{"formula": "(0001) hexagonal LaIrIn surface", "sg": "No. 194", "xc": "r²SCAN", "remark": "on the La side of (0001), C next to La, H to Ir", "r²SCAN co-adsorption energy of adjacent CH₄ fragments [eV]": -0.37}
{"formula": "HfSe2", "sg": "Fd-3m", "case": "(100) surface", "xc": "r²SCAN", "remark": "on (100), nearest to Hf and Se", "r²SCAN co-adsorption energy of adjacent CH₄ fragments [eV]": 1.10}